First-principles data

compound; symmetry; functional; result
Ni3GeO5; P-31m; r²SCAN+U; "cell volume 227.0 Å³; number of atoms in the cell 18"
RbAuI4O12; C2; HSE; cell volume (36 atoms) 625.9 Å³
CsZnTl4; Cmcm; r²SCAN; unit cell volume (Z = 4) 761.8 Å³
CsCuNiF6; Imma; r²SCAN; unit cell volume (Z = 4) 525.2 Å³
B5As4P; R3m; HSE06+D3; unit cell volume (hexagonal axes, 30 atoms) 383.1 Å³
Ni3PtCu3; R3m; SevenNet-l3i5 (machine-learned potential); "unit cell volume (hexagonal axes) 255.8 Å³; number of atoms in the cell 21; volume per atom 12.18 Å³"
Sr2ZnPbS4; P2/m; r²SCAN; "conventional cell volume 199.9 Å³; number of formula units Z 1"
ScAlN2; Pmc21; r²SCAN+rVV10; "cell volume V 96.48 Å³; number of atoms in the cell 8"
Cd3Be4S6Se; R3m; r²SCAN; "conventional cell volume (hexagonal axes) 806.2 Å³; number of formula units Z 3"
Nb2GaC; R3m; PET-OMat-S (machine-learned potential); "conventional cell volume (hexagonal axes) 176.1 Å³; number of atoms in the cell 12"
Ba2TiZrO6; P4/mmm; GGA-PBE; "unit cell volume 140.9 Å³; number of atoms in the cell 10"
MoSiAs; P4/nmm; PET-MAD-S 1.6 (machine-learned potential); unit cell volume (6 atoms) 90.66 Å³
Mg3HgTe4; P-43m; r²SCAN; "cell volume V 273.5 Å³; number of formula units Z 1"
CaF2; Fm-3m; GGA-PBEsol; "cell volume (Z = 4) 159.7 Å³; volume per atom 13.31 Å³"
MgInBr2Cl; P4/mmm; rev-vdW-DF2; "volume of the conventional unit cell 138.7 Å³; number of formula units Z 1"
TaSnSe2; P-6m2; MACE-MPA-0 (machine-learned potential); "unit-cell volume (Z = 1) 96.48 Å³; volume per atom 24.12 Å³"